First-principles data

Q: What does r²SCAN give for Ca2Ir4ZnSi3 [P-4m2, No. 115]?
A: The cell volume is 168.8 Å³ and the number of atoms in the cell is 10.

Task: estimate the EAM (force field) result for Zr8FeNiCo2 [P422, No. 89] (remark: doubtful: it relaxed to a cell whose proportions differ from the given one's by over 8%).
Answer: volume of the conventional unit cell 216.5 Å³ and number of atoms in the cell 12

Task: estimate the PBEsol result for Pb2CdBeSe4 [P3m1, No. 156].
Answer: unit cell volume 230.1 Å³ and number of atoms in the cell 8

Task: estimate the r2SCAN+rVV10 result for LiNpCl5 [C2/c, No. 15].
Answer: unit cell volume (28 atoms) 808.6 Å³ and volume per atom 28.88 Å³

Task: estimate the PET-MAD-S 1.6 (machine-learned potential) result for Zr4PtIn2Ga [P4/mmm, No. 123].
Answer: unit cell volume (Z = 1) 162.0 Å³ and volume per atom 20.25 Å³

Q: What does rVV10 give for Kr [Pm-3n]?
A: The conventional cell volume is 358.2 Å³ and the number of atoms in the cell is 8.

Q: What does vdW-DF-cx give for BaMoPO6 [P312, No. 149]?
A: The conventional cell volume is 123.6 Å³ and the number of formula units Z is 1.

Task: estimate the r²SCAN result for ScCu3Ga2 [P63/mmc].
Answer: cell volume 173.0 Å³ and number of formula units Z 2

Task: estimate the PBEsol result for WCrB2 [I41md].
Answer: conventional cell volume 148.2 Å³ and number of formula units Z 4

Q: What does AM05 give for WRh2 [Cmcm]?
A: The unit cell volume (Z = 4) is 168.6 Å³.

Task: estimate the BEEF-vdW result for MoFeP [Pnma, No. 62].
Answer: cell volume V 145.9 Å³ and number of formula units Z 4

Task: estimate the r²SCAN result for Li6PO5I [F-43m].
Answer: cell volume V (Z = 4) 593.8 Å³

Q: What does PBE give for In8As5Sb3 [Pm, No. 6]?
A: The unit cell volume is 514.8 Å³ and the number of formula units Z is 1.

Q: What does MS-PBEl give for Ti2PtRe [P4/mmm, No. 123]?
A: The unit cell volume (Z = 1) is 60.43 Å³.

Q: What does r²SCAN give for TlLaO2 [R3m, No. 160]?
A: The unit cell volume (hexagonal axes, 12 atoms) is 235.6 Å³ and the volume per atom is 19.63 Å³.

Q: What does r²SCAN give for MnZnF4 [P1, No. 1] (remark: not the ground state)?
A: The volume of the unit cell (Z = 4) is 289.2 Å³ and the volume per atom is 12.05 Å³.

Q: What does HSE06 give for KScTe2 [R-3m]?
A: The unit cell volume (hexagonal axes, 12 atoms) is 390.7 Å³ and the volume per atom is 32.56 Å³.

Q: What does r²SCAN give for ScYO3 [R32, No. 155]?
A: The cell volume V (hexagonal axes, Z = 6) is 394.0 Å³.

Task: estimate the r²SCAN result for Ruddlesden–Popper Ba3Zr2O7.
Answer: unit cell volume 386.2 Å³, number of formula units Z 2 and volume per atom 16.09 Å³

Q: What does HSE06 give for Ba6SnO8 [Fm-3m]?
A: The unit-cell volume (Z = 4) is 1242 Å³.

Q: What does PBEsol give for LaHgSbS [R-3m, No. 166]?
A: The cell volume (hexagonal axes, Z = 6) is 669.7 Å³.

Task: estimate the PBEsol result for BPO4 [P1, No. 1].
Answer: volume of the unit cell (18 atoms) 181.1 Å³

Task: estimate the PBEsol result for GaAlSb2 [Pmc21].
Answer: unit cell volume 231.6 Å³ and number of formula units Z 2

Q: What does PBE give for NaTaO3 [Cmcm, No. 63]?
A: The cell volume V (20 atoms) is 343.6 Å³.